- In2TiZnN (P4/mmm): DFT (r2SCAN) unit cell volume 88.49 Å³, number of atoms in the cell 5
- AlTa (P4/mmm): vdW-DF-cx unit cell volume 32.80 Å³, number of atoms in the cell 2